B1 CaPo by r²SCAN, harmonic, at constant volume -> constant-volume heat capacity at 298 K (r2SCAN, harmonic approximation) 48.6 J/(mol K)
SnGaAu2Sr in I-4m2 by r2SCAN -> E_hull 53 meV atom⁻¹, cohesive energy 3.51 eV per atom, DOS at E_F 0.40 per eV per atom, bare Sommerfeld coefficient 4.75 mJ/(mol K²), ρ 9.46 g/cm3, E_form (SOC) -0.575 eV per atom
NiAuP in P4/nmm, cell parameters taken from RhNiP by PBEsol+DMFT -> γ 4.023 mJ/(mol K²)
Ni16Mn6P7 in Fm-3m by r2SCAN -> E_hull 0.0 meV atom⁻¹, DOS at E_F 0.22 per eV per atom, bare Sommerfeld coefficient 15.1 mJ/(mol K²), ρ 7.59 g/cm3
ScCo2Ga in P4/mmm by r2SCAN -> E_hull 104 meV atom⁻¹, cohesive energy 4.36 eV per atom, DOS at E_F 0.05 per eV per atom, bare Sommerfeld coefficient 0.48 mJ/(mol K²), ρ 7.18 g/cm3
BiCu2Sc2 in P4/mbm by r2SCAN -> E_hull 104 meV atom⁻¹, cohesive energy 4.01 eV per atom, DOS at E_F 0.31 per eV per atom, bare Sommerfeld coefficient 3.65 mJ/(mol K²), ρ 7.48 g/cm3, E_form (SOC) -0.358 eV per atom
NiYP in P6_3/mmc by r2SCAN -> E_hull 0.0 meV atom⁻¹, cohesive energy 5.39 eV per atom, DOS at E_F 0.47 per eV per atom, bare Sommerfeld coefficient 3.33 mJ/(mol K²), ρ 5.87 g/cm3
SnIn2Te in I-42d by PBEsol -> lowest zone-center optical phonon frequency (negative if imaginary) 31.77 cm-1, directionally averaged linear coefficient of thermal expansion (CTE) at 300 K 5.695 ×10⁻⁶ K⁻¹, Grüneisen γ(300 K) 0.542, heat capacity at 300 K under constant pressure 97.44 J/(mol K), entropy at 298.15 K 189.12 J/(mol K)
ReSm2O5 in P4/n by r2SCAN -> constant-volume heat capacity (Cv, 50 K) 30.4 J/(mol K), constant-volume heat capacity (Cv, 100 K) 72.8 J/(mol K), constant-volume heat capacity (Cv, 200 K) 129.6 J/(mol K), constant-volume heat capacity (Cv, 298 K) 158.4 J/(mol K), constant-volume heat capacity (Cv, 600 K) 187.2 J/(mol K), constant-volume heat capacity (Cv, 1000 K) 195.2 J/(mol K)
SnCa4S5 in I4 by r2SCAN -> constant-volume heat capacity (Cv, 50 K) 56 J/(mol K), constant-volume heat capacity (Cv, 100 K) 147 J/(mol K), constant-volume heat capacity (Cv, 200 K) 215 J/(mol K), constant-volume heat capacity (Cv, 298 K) 233 J/(mol K), constant-volume heat capacity (Cv, 600 K) 245 J/(mol K), constant-volume heat capacity (Cv, 1000 K) 248 J/(mol K)
PtSi in P2_12_12_1 by r²SCAN, harmonic -> upper-to-lower edge frequency ratio of the lowest phonon band gap (r2SCAN, 1 if no gap) 1.45, zero-point energy (r2SCAN) 38.8 meV atom⁻¹, vibrational contribution to the entropy at 298 K using the r²SCAN functional 61.6 J/(mol K)
SnZnMn6 in P-6m2, cell parameters taken from Mn6ZnGe by PBEsol+DMFT -> γ 141.60 mJ/(mol K²)